Within r2SCAN+rVV10 with HSE06 band edges, KPrS2(10-14) (R-3m) on PbSe(100) (Fm-3m) (remark: 4f levels left out) is found to have a valence offset (film less substrate) of -1.83 eV and a conduction offset (film less substrate) of 0.938 eV.
Within r2SCAN+rVV10 with HSE06 band edges, AgAlO2(11-20) (P6_3/mmc) on ScAlN2(100) (Pmc2_1) [wurtzite (11-20)] is found to have a valence offset (film less substrate) of -0.76 eV and a conduction offset (film less substrate) of -2.10 eV.
P63mc GaN(10-10) on Pmc21 ScAlN2(010) [wurtzite (10-10)] was studied in r2SCAN+rVV10 with HSE06 band edges, where its valence offset (film less substrate) equals 0.444 eV and its conduction offset (film less substrate) equals -0.566 eV.
Within r2SCAN+rVV10 with HSE06 band edges, Gd3GaO6(110) (Cmc2_1) on Bi2Se3O10(100) (C2/c) (remark: 4f levels left out) is found to have a valence offset (film less substrate) of 1.90 eV.
CdSe(100) (F-43m) on CdSnAs2(100) (I-42d), coincidence cell 3 was studied in r2SCAN+rVV10 with HSE06 band edges (remark: not checked against measurements), where its valence offset (film less substrate) equals -1.20 eV and its conduction offset (film less substrate) equals 0.00 eV.
Within r2SCAN+rVV10 with HSE06 band edges, CaTe(100) (Fm-3m) on Ca3SnO(100) (Pm-3m) is found to have a valence offset (film less substrate) of -2.27 eV and a conduction offset (film less substrate) of -0.484 eV.
Within r2SCAN+rVV10 with HSE06 band edges, I4/mmm KAgO(110) on I41/amd TiO2(101) is found to have a valence offset (film less substrate) of 0.06 eV and a conduction offset (film less substrate) of -0.57 eV.
Pm-3m SrZrO3(100) on Fm-3m PbTe(100) was studied in r2SCAN+rVV10 with HSE06 band edges, where its valence offset (film less substrate) equals -2.13 eV.
Within r2SCAN+rVV10 with HSE06 band edges, Fdd2 PdF4(010) on P21/c ZrO2(110) is found to have a valence offset (film less substrate) of -1.15 eV and a conduction offset (film less substrate) of -3.39 eV.
BaSrTi2O6(110) (I4mm) [perovskite (100)] on GaAs(100) (F-43m), coincidence cell 2 was studied in r2SCAN+rVV10 with HSE06 band edges, where its valence offset (film less substrate) equals -2.68 eV and its conduction offset (film less substrate) equals -0.678 eV.
Within r2SCAN+rVV10 with HSE06 band edges, F-43m GaSb(110) on P-4m2 InGaAs2(100) [zincblende (110)], fit 3 (remark: this method missed its lab check) is found to have a valence offset (film less substrate) of 0.56 eV and a conduction offset (film less substrate) of 0.61 eV.
RuAl2(111) (Fddd) on La2O3(110) (Ia-3) was studied in r2SCAN+rVV10 with HSE06 band edges, where its valence offset (film less substrate) equals 4.12 eV and its conduction offset (film less substrate) equals -0.192 eV.
BP(110) (F-43m) on LaScO3(100) (Pnma) was studied in r2SCAN+rVV10 with HSE06 band edges, where its valence offset (film less substrate) equals 2.98 eV and its conduction offset (film less substrate) equals -0.91 eV.
Bi12GeO20(110) (I23) on AlInAs2(112) (P-4m2) [zincblende (110)] was studied in r2SCAN+rVV10 with HSE06 band edges, where its valence offset (film less substrate) equals -2.17 eV.
Within r2SCAN+rVV10 with HSE06 band edges, Sr3GeO(100) (Pnma) on C(110) (Fd-3m) is found to have a valence offset (film less substrate) of 1.61 eV and a conduction offset (film less substrate) of -3.04 eV.
Within r2SCAN+rVV10 with HSE06 band edges, CaS(100) (Fm-3m) on Na2O(111) (Fm-3m) is found to have a valence offset (film less substrate) of 0.463 eV and a conduction offset (film less substrate) of 0.266 eV.
Within r2SCAN+rVV10 with HSE06 band edges, LiCl(100) (Fm-3m) on CuGaS2(110) (I-42d) is found to have a valence offset (film less substrate) of -2.69 eV and a conduction offset (film less substrate) of 3.02 eV.
P21/m ZrSe3(001) on C2221 Y3TaO7(100) was studied in r2SCAN+rVV10 with HSE06 band edges, where its valence offset (film less substrate) equals 0.03 eV and its conduction offset (film less substrate) equals -4.09 eV.
I4/mmm Ba4As2O(001) on Pnma Sb2Se3(100) was studied in r2SCAN+rVV10 with HSE06 band edges, where its valence offset (film less substrate) equals 0.95 eV and its conduction offset (film less substrate) equals 0.74 eV.
RbCl(110) (Fm-3m) on SnS2(0001) (P-3m1), coincidence cell 2 was studied in r2SCAN+rVV10 with HSE06 band edges, where its valence offset (film less substrate) equals 0.129 eV and its conduction offset (film less substrate) equals 4.14 eV.
CaF2(111) (Fm-3m) on Ca3SiO(110) (Pnma), coincidence cell 3 was studied in r2SCAN+rVV10 with HSE06 band edges, where its valence offset (film less substrate) equals -7.81 eV and its conduction offset (film less substrate) equals 1.13 eV.
P63/mmc BN(0001) on I41/amd BaCu2O2(101) was studied in r2SCAN+rVV10 with HSE06 band edges, where its valence offset (film less substrate) equals -3.07 eV and its conduction offset (film less substrate) equals -0.14 eV.
KAgO(101) (I4/mmm) on MgPdF6(01-12) (R-3) was studied in r2SCAN+rVV10 with HSE06 band edges, where its valence offset (film less substrate) equals 2.74 eV and its conduction offset (film less substrate) equals 1.47 eV.
Within r2SCAN+rVV10 with HSE06 band edges, Gd3Ga5O12(110) (Ia-3d) on Ba2ZnN2(110) (I4/mmm) (remark: 4f levels left out) is found to have a valence offset (film less substrate) of -2.62 eV and a conduction offset (film less substrate) of 1.40 eV.